crystal, space group, functional, volume of the conventional unit cell (Z = 2) [Å³], volume per atom [Å³]
CsLuO2, P63/mmc, r2SCAN, 142.2, 17.78